Computed values

crystal & space group & method & result \\
\hline
CuNaCl2 & R-3m & r2SCAN+rVV10 & conventional cell volume (hexagonal axes, 12 atoms) 221.6 Å³ \\
Al3NPAs & P3m1 & PET-OMat-S (machine-learned potential) & volume of the conventional unit cell (Z = 1) 107.6 Å³; volume per atom 17.93 Å³ \\
SrNaP & F-43m & r²SCAN & cell volume 348.7 Å³; number of formula units Z 4 \\
Ag3Pd2Hf & P4/mmm & r²SCAN & unit cell volume 201.4 Å³; number of atoms in the cell 12 \\
VSbF8 & P1 & r2SCAN+rVV10 & volume of the conventional unit cell (20 atoms) 317.6 Å³ \\
Ti7CN6 & R-3m & r²SCAN & unit-cell volume (hexagonal axes, 42 atoms) 404.0 Å³; volume per atom 9.620 Å³ \\
Hg6Mo & Fm-3m & PBEsol & conventional cell volume 608.3 Å³; number of formula units Z 4; volume per atom 21.72 Å³ \\
C16H12F3NO4S & P-1 & r2SCAN+rVV10 & cell volume V (74 atoms) 737.8 Å³ \\